First-principles data

- elemental silicon, C–N complex (C_Si–N_i): r2SCAN transition level above valence band (+1/0) 0.16 eV, transition level above valence band (0/-1) 0.67 eV